DFT results

| crystal | symmetry | system | measured | functional | remark | result |
|---|---|---|---|---|---|---|
| WMoO6 | - | sheet | - | HSE06 hybrid DFT | - | lattice constant a 3.690 Å; lattice constant b 3.822 Å; mean distance to the nearest neighbour 1.761 Å; height between the outermost atoms 6.303 Å; shortest distance from W to its first shell of neighbours 1.681 Å; longest distance from W to its first shell of neighbours 2.043 Å |
| AlB2-type hafnium diboride | P6/mmm | - | shear modulus 223 GPa (ceramic), Young's modulus 500 GPa (AlB2 type) | r2SCAN meta-GGA | - | shear modulus 253 GPa; Young's modulus 572 GPa |
| cadmium metastannate | R3c | - | - | DFT (PBEsol) | without LO-TO splitting | top optical phonon 676 cm⁻¹ |
| Sc₄FeBi | C2/c | - | - | r2SCAN meta-GGA | - | mean spins within spheres (Fe) 1.93 μB |
| CaMoNiP₂ | I-4m2 | - | - | r2SCAN meta-GGA | - | field gradient Vzz (P) -3.60 ×10²¹ V/m²; field gradient's asymmetry (P) 0.88 |
| K₂AgSbO₄ | I-4 | - | - | DFT (PBEsol) | - | volume 18.0 Å³ per atom |
| MoO3 | P-421m | - | MoO3 (Pnma): formation enthalpy -174 kcal/mol (298 K) | r²SCAN+rVV10 | - | energy of formation -2.08 eV per atom |
| CsRbAu₂ZrTe₄ | P2 | - | - | r²SCAN+rVV10 | - | electron mass (along a) 0.38 m_e; electron mass (along b) 0.52 m_e; electron mass (normal to the ab plane) 2.5 m_e |
| YNiSb | P63mc | - | - | r2SCAN meta-GGA | - | colour CIELAB (L*) 77; colour CIELAB (a*) 1; colour CIELAB (b*) 8; colour CIELAB (C*) 8 |
| K5Ag4TbCu4F32 | P4 | (101) surface | - | r2SCAN meta-GGA | perhaps lowered by a distortion | surface energy 0.34 J/m² |
| Cs₂KScAt₆ | Fm-3m | - | - | r²SCAN+rVV10 | - | field gradient Vzz (Cs) 0.00 ×10²¹ V/m²; field gradient Vzz (K) 0.00 ×10²¹ V/m²; field gradient Vzz (Sc) 0.00 ×10²¹ V/m²; field gradient Vzz (At) 37.5 ×10²¹ V/m²; field gradient's asymmetry (At) 0.00 |
| Y3Co8Al | R3m | - | - | r2SCAN meta-GGA | - | plasma frequency 2.62 eV; rms Fermi velocity 1.96 ×10⁵ m/s; resistivity times mean free path 16.8 ×10⁻¹⁶ Ω m²; lowest plasma frequency 2.57 eV; highest plasma frequency 2.71 eV; resistivity times mean free path along best axis 16.3 ×10⁻¹⁶ Ω m² |